Computed values

Calculations on LaBiOSe2 (P4/nmm) with r²SCAN+rVV10 yield a shortest La–O bond length of 2.39 Å and a shortest Bi–Se bond length of 2.63 Å.

Calculations on Li3Y2TiS6 (C2/m) with r²SCAN yield an electron DOS effective mass of 1.8 m_e, an effective DOS Nc (T = 300 K) of 6.1e+19 per cm³, an energy offset of the next same-spin conduction band of 0.12 eV, an effective mass of a hole (m*h) of 5.5 m_e, a hole DOS mass mdh of 12 m_e and a valence-band effective DOS at 300 K of 1.1e+21 per cm³.

With HSE06+BSE, we obtain for KLiMoO4 (I-4) (on the lattice of KLiCrO4) a binding energy Eb of the lowest-energy direct exciton of 3.341 eV, a lowest bright exciton energy of 3.230 eV and a refractive index n at 589 nm with electron-hole interaction of 1.720.

With r²SCAN+U, we obtain for Co2FeSbO6 (R3) a formation energy ΔEcp relative to the most competing phases of 16 meV per atom.

With r²SCAN, we obtain for Ba3Ru2O9 (R-3c) a vibrational free energy at 50 K of 54 meV per atom, a vibrational free energy at 100 K of 51 meV per atom, a vibrational free energy at 200 K of 37 meV per atom, a vibrational free energy at 298 K of 15 meV per atom, a vibrational free energy at 600 K of -92 meV per atom and a vibrational free energy at 1000 K of -291 meV per atom.

Calculations on the (P(Si) + Al(Si)) complex in zircon-type hafnium silicate with HSE06 (remark: Al_Si–P_Si(-2) has rearranged away from the named sites; Al_Si–P_Si(-4) has rearranged away from the named sites; some electrons of Al_Si–P_Si(-4) may be the host's own) yield a (2-/4-) CTL above the VBM of 6.76 eV and a (2-/4-) CTL below the CBM of 0.48 eV.

Calculations on Mg5S3Se2 (Immm) with PBEsol yield a V/N of 18.5 Å³ per atom.

Calculations on Cu2ZnGeTe2S2 (C2) with HSE06 yield a HSE06 Fermi surface complexity factor for electrons of 1.1, a HSE06 conduction-band effective mass in the light-mass direction of 0.21 m_e, a maximum eigenvalue of the electron effective mass tensor at the HSE06 level of 0.27 m_e, a smallest HSE06-calculated vertical energy difference between the electron band and the next band near the CB edge of 1.21 eV, an assured n-type complexity factor calculated with the HSE06 hybrid functional of 0.8 and an assured DOS mass md* for electrons from HSE06 of 0.16 m_e.